UTaC2 (R-3m) by r²SCAN => unit cell volume (hexagonal axes) 155.3 Å³, number of atoms in the cell 12, volume per atom 12.94 Å³
marcasite iron ditelluride (Pnnm) by r²SCAN => conventional cell volume (6 atoms) 127.0 Å³
BeB₄O₆(OH)₂ (P2₁) by r²SCAN => unit cell volume 207.0 Å³, number of formula units Z 2
Pb₃SrO₄ (Pm3̄m) by DFT-LDA => conventional cell volume (Z = 1) 134.2 Å³